Computed values

We ran r2SCAN+U on LaNiO2(O2) [P-1, #2] (temperature: 300 K) and found that its median free path (heat carriers) is 20 nm, its median speed (heat carriers) is 2.7 km/s and its median lifetime (heat carriers) is 7.0 ps.
When MgCdGe2As4 [I-4, #82] (temperature: 600 K) is calculated with r2SCAN+rVV10, the median free path (heat carriers) is 92 nm, the median speed (heat carriers) is 2.2 km/s and the median lifetime (heat carriers) is 32 ps.
When MnCrO3 [P-1, #2] (temperature: 600 K) is calculated with r2SCAN+U, the median free path (heat carriers) is 27 nm, the median speed (heat carriers) is 4.0 km/s and the median lifetime (heat carriers) is 5.8 ps.
When YBi2InO6 [P21/c, #14] (temperature: 300 K) is calculated with DFT-r2SCAN, the median free path (heat carriers) is 30 nm, the median speed (heat carriers) is 2.3 km/s and the median lifetime (heat carriers) is 14 ps.